Calculated properties

With HSE, we obtain for YBiCu2O2S2 (P4mm, No. 99) an ε∞ of 7.45, a refraction index of 2.73, a birefringence of 0.139, a below-gap reflectance of 0.215 and an electronic polarizability volume of 20.3 Å³ per formula unit.
With PET-OMAD-S (machine-learned potential), we obtain for HfTaC2 (Pmmn, No. 59) a ΔHf of -0.90 eV atom⁻¹.